Crystal, Space group, Method, Real part ε1 of the complex permittivity for 633 nm light, ε2 at 633 nm
CuNbNiRh, I4̄m2, r²SCAN, 6.9, 30
AlGeV₆, Pm3̄, r²SCAN, -1.4, 32
Y6Mg23S, Fm-3m, r²SCAN, -12, 21
GaMnNi₂, Fm3̄m, r²SCAN, 2.7, 13